Calculated properties

tetragonal Sr2Rh4Ga3Sn intermetallic [#115] | r2SCAN meta-GGA | Sr 4d PDOS at EF (states/eV/Sr atom): 0.34 | Rh 4d PDOS at EF (states/eV/Rh atom): 0.47 | Ga 4s PDOS at EF (states/eV/Ga atom): 0.065 | Ga 4p PDOS at EF (states/eV/Ga atom): 0.45 | Sn 5s PDOS at EF (states/eV/Sn atom): 0.066 | Sn 5p PDOS at EF (states/eV/Sn atom): 0.47
trigonal Ba3MnSb2O9 [#164], absolute temperature 300 K | r2SCAN+U | phonon frequency at 50% of cumulative κ_lat (grain size 100 nm): 80 1/cm | phonon frequency at 90% of cumulative κ_lat (grain size 100 nm): 301 1/cm
Sc2Fe3Ru [P63/mmc] | r2SCAN meta-GGA | reflectivity (450 nm): 50 % | reflectivity (550 nm): 53 % | reflectivity (633 nm): 57 % | reflectivity (650 nm): 59 %
trigonal titanium vanadium phosphide (TiVP2) [#164] | r2SCAN meta-GGA | average vanadium spin moment with its induced spin polarisation included: 1.98 μ_B
monoclinic hafnia, Si_Hf-In_Hf complex | r2SCAN meta-GGA (remark: some electrons of In_Hf–Si_Hf(-2) may be the host's own) | (−1/−2) double acceptor level above the valence band: 4.09 eV
rhombohedral BaAl2Sb2O7 [#155] | r2SCAN meta-GGA (remark: signs depend on the cell's orientation) | piezo coefficient d11: -3.8 pC/N | piezo coefficient d14: -1.3 pC/N
Sc2ZrAl6 [P6/mmm] | r2SCAN meta-GGA | ħω_p: 4.29 eV | r.m.s. Fermi speed: 6.46 ×10⁵ m/s | ρ0 × λ: 17.7 ×10⁻¹⁶ Ω m² | minimum plasma frequency: 2.91 eV | max. plasma freq.: 6.18 eV | ρ × λ (best axis): 9.06 ×10⁻¹⁶ Ω m²
P63/mmc MoSe2(0001) on P-1 Ca2V2O7(001) | r2SCAN+rVV10 | work of separation W_sep: 0.35 J m-2 | shortest distance across the interface: 2.89 Å | interfacial dipole shift: -0.05 eV
orthorhombic Zn4Ga3 intermetallic [#71] | r2SCAN meta-GGA | ΔEf: 0.09 eV/atom
tetragonal lanthanum nickel rhodium germanide (La2Ni3RhGe4) [#115] | r2SCAN meta-GGA | ħω_p: 3.80 eV | r.m.s. Fermi speed: 4.15 ×10⁵ m/s | ρ0 × λ: 15.1 ×10⁻¹⁶ Ω m² | minimum plasma frequency: 2.20 eV | max. plasma freq.: 4.39 eV | ρ × λ (best axis): 11.4 ×10⁻¹⁶ Ω m²
orthorhombic K4ZnBi2 intermetallic [#20], (010) facet, half a layer of K termination above K2Zn, from the bulk band edges | HSE06 hybrid DFT | surface electron affinity (EA): 1.61 eV
tetragonal ordered In0.5Al0.5Sb [#122], p-type carriers | r2SCAN with spin–orbit coupling (remark: The undoped crystal's own electrons and holes change the coefficient by 10 μV/K or more up to 10¹⁸ per cm³ at 900 K, and the second set's often at heavier doping and lower temperature too. Those values hang on the gap, and on giving electrons and holes the same relaxation time. r2SCAN usually makes a gap too narrow. HSE06 gives these bands a gap of 1.15 eV) | Seebeck coefficient (1e+18 cm⁻³ doping, 900 K): 528 uV/K | Seebeck coefficient (1e+19 cm⁻³ doping, 900 K): 384 uV/K | Seebeck coefficient (1e+20 cm⁻³ doping, 900 K): 201 uV/K | Seebeck coefficient (1e+21 cm⁻³ doping, 900 K): 82 uV/K
monoclinic barium titanium selenide [#9] | r2SCAN+rVV10 | energy above the convex hull: 0.0 meV per atom | atomisation energy per atom: 4.83 eV/atom | mass per unit volume: 5.37 g/cm3
monoclinic barium cobalt ruthenium oxide (Ba3Co2RuO9) [#8] | r2SCAN+U | shear modulus: 58.1 GPa | E-modulus: 149 GPa | Poisson's ratio ν: 0.28 | mass per unit volume: 6.49 g/cm3 | bulk modulus B: 114 GPa | AU: 0.43
rhombohedral GeTl2Se2O8 [#166] | r2SCAN meta-GGA | electron effective mass: 0.61 m0
trigonal magnesium aluminum selenide (Mg2Al2Se5) [#164], negative charge carriers (e⁻) | HSE06 with spin–orbit coupling | peak thermoelectric power factor per relaxation time at 300 K: 18 ×10¹⁰ W/(m K² s) | peak thermoelectric power factor per relaxation time at 600 K: 52 ×10¹⁰ W/(m K² s) | peak thermoelectric power factor per relaxation time at 900 K: 90 ×10¹⁰ W/(m K² s)